Q: What does r²SCAN+U give for Ba3AgCoFeO8 [P3m1]?
A: The unit cell volume (Z = 1) is 218.4 Å³.

Task: estimate the PBEsol result for Mg3HgSSe3 [Pm].
Answer: cell volume V 207.1 Å³, number of formula units Z 1 and volume per atom 25.88 Å³

Q: What does r²SCAN give for orthorhombic tantalum monoboride [Cmcm, No. 63]?
A: The volume of the conventional unit cell is 89.82 Å³ and the number of atoms in the cell is 8.

Q: What does PBEsol give for tetragonal Y3PdZn2 [P4/mmm, No. 123]?
A: The volume of the unit cell (6 atoms) is 128.2 Å³ and the volume per atom is 21.37 Å³.

Task: estimate the r²SCAN result for hexagonal LaScGa4 [P6/mmm, No. 191].
Answer: unit cell volume (Z = 1) 121.7 Å³

Task: estimate the HISS result for orthorhombic CaTl2Bi2 [Cmcm, No. 63] (remark: doubtful: it relaxed to a cell whose proportions differ from the given one's by over 8%).
Answer: volume of the unit cell 628.2 Å³ and number of atoms in the cell 20

Q: What does PBEsol give for BaCuSn3 [I4mm]?
A: The cell volume is 259.8 Å³, the number of formula units Z is 2 and the volume per atom is 25.98 Å³.

Q: What does HSE06+D3(BJ) give for cinnabar (mercury(II) sulfide) [P3_221, No. 154]?
A: The volume of the unit cell is 138.0 Å³ and the number of atoms in the cell is 6.

Task: estimate the PBEsol result for RuCuAl3 [I4mm].
Answer: unit cell volume (Z = 2) 135.1 Å³

Task: estimate the r²SCAN result for K2ZrMoO6 [P4/mmm].
Answer: volume of the conventional unit cell 132.9 Å³ and number of formula units Z 1

Q: What does rSCAN give for trigonal In2AlNP2 [P3m1, No. 156]?
A: The cell volume V (Z = 1) is 121.1 Å³.

Q: What does HSE06 give for tetragonal sodium aluminum iodide [I-4, No. 82]?
A: The volume of the conventional unit cell (Z = 2) is 601.2 Å³ and the volume per atom is 50.10 Å³.

Q: What does LDA give for orthorhombic ZrTaSi2 [Pmc2_1, No. 26]?
A: The conventional cell volume (8 atoms) is 126.5 Å³ and the volume per atom is 15.81 Å³.

Q: What does PBE give for rhombohedral Zr5Al2C3 [R-3m, No. 166]?
A: The unit-cell volume (hexagonal axes) is 498.2 Å³, the number of atoms in the cell is 30 and the volume per atom is 16.61 Å³.

Q: What does rev-vdW-DF2 give for CuIrCl6 [C2/m]?
A: The conventional cell volume (16 atoms) is 352.1 Å³ and the volume per atom is 22.01 Å³.

Q: What does PBE give for GeSiS2O2 [C2]?
A: The cell volume is 239.4 Å³ and the number of formula units Z is 2.

Task: estimate the r²SCAN result for monoclinic Au8In3Sn [Cm, No. 8].
Answer: conventional cell volume (Z = 2) 518.2 Å³

Q: What does PET-OMat-S (machine-learned potential) give for rhombohedral Fe3Co2Ni2 [R3m, No. 160]?
A: The unit cell volume (hexagonal axes) is 235.2 Å³ and the number of atoms in the cell is 21.

Q: What does PBEsol give for trigonal PtAuIn2 [P-3m1, No. 164]?
A: The unit cell volume (4 atoms) is 83.88 Å³.

Q: What does GFN1-xTB (tight binding) give for wurtzite AlAs [P63mc]?
A: The conventional cell volume (Z = 2) is 86.74 Å³.

Task: estimate the PBEsol result for trigonal AuCuSn2 [P3m1, No. 156].
Answer: volume of the conventional unit cell 243.7 Å³, number of formula units Z 3 and volume per atom 20.31 Å³

Task: estimate the r²SCAN result for cubic Mg6Ni16Si7 [Fm-3m, No. 225].
Answer: volume of the unit cell (Z = 4) 1407 Å³ and volume per atom 12.13 Å³

Q: What does r²SCAN give for L12 HfPt3 [Pm-3m]?
A: The volume of the conventional unit cell is 64.32 Å³ and the number of atoms in the cell is 4.

Q: What does r²SCAN give for AgPdCuSn [I-4m2]?
A: The unit-cell volume (Z = 2) is 129.5 Å³ and the volume per atom is 16.19 Å³.